When NbC (Fm-3m) is measured, the Sommerfeld coefficient is 2.84 mJ/(mol K²) (nearly stoichiometric composition). Calculations on rock-salt niobium monocarbide (NbC) with PBEsol+DMFT yield a Sommerfeld parameter γ of 1.846 mJ/(mol K²).